Calculations on In₃Ga₂AlSb₆ (P3m1, No. 156) with GGA-PBE yield a volume of the unit cell of 399.5 Å³ and a number of atoms in the cell of 12.
With r²SCAN, we obtain for Zr₆CoAu₂ (P-62m, No. 189) a unit cell volume (Z = 1) of 181.9 Å³.
Calculations on ordered Si₁.₅Sn₀.₅C (P3m1, No. 156) with HSE yield a unit cell volume (12 atoms) of 181.7 Å³.
Calculations on ordered MgS₀.₅Te₀.₅ (Fdd2, No. 43) with SevenNet-l3i5 (machine-learned potential) yield a volume of the unit cell (32 atoms) of 901.2 Å³ and a volume per atom of 28.16 Å³.
Calculations on BaSn2O5 (C2/m) with r²SCAN yield a cell volume (Z = 6) of 709.9 Å³.
Calculations on GdZnIn (P6₃mc, No. 186) with r²SCAN yield a unit cell volume of 138.3 Å³ and a number of formula units Z of 2.
With HSE, we obtain for NaLiTlPO₄ (I-4, No. 82) a volume of the conventional unit cell (Z = 2) of 214.8 Å³.
With PET-OMat-S (machine-learned potential), we obtain for Ti₂PtNiSi₄ (Pm, No. 6) a unit cell volume (8 atoms) of 116.4 Å³ and a volume per atom of 14.55 Å³.
With AM05, we obtain for SmCrO3 (Pnma) a conventional cell volume of 220.8 Å³ and a number of formula units Z of 4.
With PET-MAD-S 1.6 (machine-learned potential), we obtain for Ge5SiC4 (Cm) a volume of the unit cell (20 atoms) of 279.7 Å³.
With PET-MAD-S 1.6 (machine-learned potential), we obtain for Mg₂Zn₄Se₄STe (P1, No. 1) a cell volume (12 atoms) of 291.4 Å³.
Calculations on La2NiMnO6 (P21/c) with B3LYP yield a unit-cell volume of 240.4 Å³, a number of atoms in the cell of 20 and a volume per atom of 12.02 Å³.
Calculations on Nb2O3N (Imm2) with r²SCAN yield a volume of the conventional unit cell (12 atoms) of 152.0 Å³.
With GGA-PBEsol, we obtain for TaW₄ (I4/m, No. 87) a cell volume V (10 atoms) of 160.0 Å³ and a volume per atom of 16.00 Å³.
With HSE, we obtain for Ca6PtAg (Amm2) a cell volume (Z = 2) of 533.8 Å³.
With HSE, we obtain for MnPd₄Zn₃ (Pmmm, No. 47) a volume of the unit cell of 116.0 Å³, a number of formula units Z of 1 and a volume per atom of 14.50 Å³.